Computed values

Task: estimate the r²SCAN+D3(BJ) result for ZrPt₂S₂Se₄ (space group P3m1) (remark: without LO-TO splitting).
Answer: highest Γ-point phonon frequency 329 cm⁻¹

Task: estimate the r2SCAN meta-GGA result for Sr7CaPt2O12 (space group R32) (remark: without LO-TO splitting).
Answer: highest Γ-point phonon frequency 580 cm⁻¹

Task: estimate the MACE-MPA-0 (machine-learned potential) result for Co₅Al₄Ge (space group P4/mmm) (ε_[001] = -0.5%, uniaxial) (remark: without LO-TO splitting).
Answer: highest Γ-point phonon frequency 379 cm⁻¹

Task: estimate the PET-OMat-S (machine-learned potential) result for Au2Pb (space group Fd-3m) (-0.5% biaxial strain in the (001) plane) (remark: without LO-TO splitting).
Answer: highest Γ-point phonon frequency 168 cm⁻¹